copper zinc tin sulfide in I-4, (001) in-plane biaxial strain of +1.2%; PET-OMAD-S (machine-learned potential); lowest zone-center optical phonon frequency (negative if imaginary) 73.96 1/cm
NaIn2Cl3 in C2/m; r²SCAN; ε∞ (isotropic average) 4.496; directionally averaged long-wavelength refractive index 2.120
FeRh4ZnAl2 in P4/mmm; r²SCAN; Fe-site Vzz 1.00 ×10²¹ V/m²; electric field gradient asymmetry η at the iron nucleus 0.00; Rh-site Vzz 1.29 ×10²¹ V/m²; electric field gradient asymmetry η at the rhodium nucleus 0.16; Zn-site Vzz -0.06 ×10²¹ V/m²; electric field gradient asymmetry η at the zinc nucleus 0.00
SrCu6Ge2 in P4/mmm; r²SCAN; second-order elastic constant C11 182 GPa; second-order elastic constant C12 24.1 GPa; second-order elastic constant C13 70.4 GPa; second-order elastic constant C33 146 GPa; second-order elastic constant C44 65.4 GPa; second-order elastic constant C66 19.6 GPa
Mg3SeS2 in Immm, Li on Mg's site, site 2a at 0 0 0; r2SCAN with HSE06 band edges (remark: further charges may be stable); transition level ε(0/-1) measured from the VBM 0.43 eV; transition level ε(0/-1) measured down from the CBM 2.79 eV
TiTaNb in P3m1; MACE-MPA-0 (machine-learned potential); ΔEf 0.03 eV atom⁻¹
cesium hexafluoroaurate in R-3m, biaxially strained by +1% in the (0001) plane, cell otherwise fixed; GGA-PBEsol; lowest zone-center optical phonon frequency (negative if imaginary) -46.18 1/cm
BaMoO3(SeO3) in P21/c, O_i center, optimal growth conditions for forming the defect; r2SCAN with HSE06 band edges; E_f(q = +1, EF = E_VBM) 1.24 eV; E_f(q = 0, EF = E_VBM) 2.47 eV; E_f(q = -2, EF = E_VBM) 7.41 eV
beta-sodium hydrogen sulfate; r²SCAN; shear modulus G 15.6 GPa; Young's modulus (Y) 40.1 GPa; Poisson coefficient 0.28; density 2.42 g/cm3; inverse volume compressibility 30.9 GPa; Ranganathan–Ostoja-Starzewski anisotropy index 0.66; vs experiment: NaHSO4 (P-1): density 2435 kg/m³, or 2.435 g/cm³ (286 K)
P4/mmm TaRu(101) on I41/amd ZrSiO4(110); r2SCAN+rVV10 (remark: this method failed a lab check: work of separation); interface separation energy 1.86 J m⁻²
BaF2 in P-62m; r²SCAN; mean Ba Bader volume 23.0 Å³; mean F Bader volume 15.1 Å³
CoSbP in P21/c, p-type carriers; HSE06 + SOC; thermopower at 600 K for a doping level of 1e+18 cm⁻³ 166 uV/K; thermopower at 600 K for a doping level of 1e+19 cm⁻³ 285 uV/K; thermopower at 600 K for a doping level of 1e+20 cm⁻³ 160 uV/K; thermopower at 600 K for a doping level of 1e+21 cm⁻³ 70 uV/K